Calculated properties

According to HSE06+D3(BJ), Al2Te2ClI (P1, No. 1) has a cell volume V of 193.9 Å³, a number of formula units Z of 1 and a volume per atom of 32.31 Å³.
At the DFT (LDA) level, ordered PbS0.5Se0.5 (R-3m, No. 166) shows a unit-cell volume (hexagonal axes) of 309.1 Å³ and a number of atoms in the cell of 12.
At the r²SCAN+rVV10 level, InC (Pcc2, No. 27) shows a volume of the unit cell (Z = 32) of 1122 Å³.
According to DFT (r2SCAN), Mg2Zr (I4/mmm, No. 139) has a unit cell volume of 133.9 Å³, a number of atoms in the cell of 6 and a volume per atom of 22.32 Å³.
At the DFT (r2SCAN) level, LiMgCuSn (F-43m) shows a unit cell volume of 276.5 Å³ and a number of formula units Z of 4.
At the PET-OMat-S (machine-learned potential) level, Ru3Si2 (P-6m2) shows a volume of the conventional unit cell of 74.18 Å³, a number of atoms in the cell of 5 and a volume per atom of 14.84 Å³.
According to MACE-MPA-0 (machine-learned potential), Be2Zn2TeS3 (Cm, No. 8) has a volume of the conventional unit cell of 309.5 Å³ and a number of formula units Z of 2.
At the SCAN+rVV10 level, AgTeO3 (C2/m) shows a conventional cell volume (20 atoms) of 318.3 Å³.
At the SevenNet-l3i5 (machine-learned potential) level, Mg4Au3Ga (R-3m, No. 166) shows a cell volume V (hexagonal axes, 24 atoms) of 440.8 Å³.
At the r²SCAN+SOC level, Zr2B (R3m, No. 160) shows a unit-cell volume (hexagonal axes) of 307.7 Å³, a number of atoms in the cell of 18 and a volume per atom of 17.09 Å³.
According to DFT-PBEsol, Ta3B2C2 (P-6m2, No. 187) has a unit cell volume of 70.70 Å³, a number of formula units Z of 1 and a volume per atom of 10.10 Å³.
According to DFT (r2SCAN), CsAuF4 (Immm, No. 71) has a unit-cell volume of 453.1 Å³ and a number of atoms in the cell of 24.